Calculated properties

formula	symmetry	method	result
Ag1 Fe1 Ge2 O6	C2/c	r2SCAN+U	G-modulus 49.7 GPa; modulus of elasticity in tension 130 GPa; Poisson ratio 0.31; mass per unit volume 5.56 g/cm^3; modulus of hydrostatic compression 111 GPa; universal anisotropy index A^U 0.20
CdP4	P21/c	r²SCAN	G-modulus 32 GPa; modulus of elasticity in tension 83 GPa
Ga3 K2	I4/mmm	r²SCAN	G-modulus 20 GPa; modulus of elasticity in tension 49 GPa
Au2 Ba1 Ge2	I4/mmm	r²SCAN	G-modulus 25.2 GPa; modulus of elasticity in tension 67.4 GPa; Poisson ratio 0.33; mass per unit volume 9.64 g/cm^3; modulus of hydrostatic compression 68.0 GPa; universal anisotropy index A^U 0.38
Rh1 Tc3 Y2	P63/mmc	GGA-PBEsol	G-modulus 55 GPa; modulus of elasticity in tension 150 GPa
Mo2 Pt1 Rh5	Amm2	r²SCAN	G-modulus 130 GPa; modulus of elasticity in tension 340 GPa; Poisson ratio 0.31; mass per unit volume 13.2 g/cm^3; modulus of hydrostatic compression 294 GPa; universal anisotropy index A^U 0.08
Ca2 N2 Si1	Cmce	r²SCAN	G-modulus 50.4 GPa; modulus of elasticity in tension 127 GPa; Poisson ratio 0.27; mass per unit volume 2.99 g/cm^3; modulus of hydrostatic compression 90.2 GPa; universal anisotropy index A^U 0.93
S2 Se6	P21/c	r²SCAN	G-modulus 3 GPa; modulus of elasticity in tension 8 GPa
L12 NiPt3	Pm-3m	r²SCAN	G-modulus 95 GPa; modulus of elasticity in tension 254 GPa
Ca1 Ir1 Ti1	P4/nmm	r²SCAN	G-modulus 15.3 GPa; modulus of elasticity in tension 42.8 GPa; Poisson ratio 0.40; mass per unit volume 7.01 g/cm^3; modulus of hydrostatic compression 63.1 GPa; universal anisotropy index A^U 2.3
BiMgO3	P21/c	r²SCAN	G-modulus 65 GPa; modulus of elasticity in tension 168 GPa
Ba1 O6 Te1 Zr1	P312	r²SCAN	G-modulus 37 GPa; modulus of elasticity in tension 99 GPa